Calculated properties

IrAl3 in P63/mmc by DFT-r2SCAN => ρ(300 K) 26.0 μΩ·cm
Ni₇Be₄Zn₂Si in P4/mmm by DFT-r2SCAN => ρ(300 K) 8.3 μΩ·cm
NbNiAs₂ in Pnma by DFT-r2SCAN => ρ(300 K) 49.0 μΩ·cm
TaNbCN in Pmm2, on the lattice of TaWCN by DFT-PBEsol => ρ(300 K) 16.9 μΩ·cm
BaLaPt₄ in F-43m, on the lattice of CaLaPt4 by DFT-PBEsol => ρ(300 K) 32.7 μΩ·cm
Ti3Mo in Cmcm by DFT-PBEsol (remark: doubtful) => ρ(300 K) 83.3 μΩ·cm
D03 Fe₃Co by DFT-PBEsol => ρ(300 K) 5.7 μΩ·cm
SrMgZn2 in R-3m, on the lattice of SrMgCu2 by DFT-r2SCAN => ρ(300 K) 17.4 μΩ·cm
ZrMoSi in Fmmm by DFT-r2SCAN => ρ(300 K) 53.9 μΩ·cm
Heusler Co₂MnSi by DFT-PBEsol => ρ(300 K) 11.0 μΩ·cm; vs experimental value: resistivity = 21.7 μΩ cm (full-Heusler, 300 K, given as conductivity)
ZrTi₃Si₄ in Pm by DFT-r2SCAN => ρ(300 K) 22.3 μΩ·cm
Hf₃C₂N in P-3m1 by DFT-r2SCAN => ρ(300 K) 10.0 μΩ·cm
Y5SbP4 in R-3m by PBEsol + SOC => ρ(300 K) 33.0 μΩ·cm
WTiSiGe₃ in C2 by DFT-r2SCAN => ρ(300 K) 54.6 μΩ·cm
NbTa₃CN₃ in P3m1 by DFT-PBEsol => ρ(300 K) 21.2 μΩ·cm
Nb₄ZnGeC₂ in P-6m2 by DFT-PBEsol => ρ(300 K) 64.8 μΩ·cm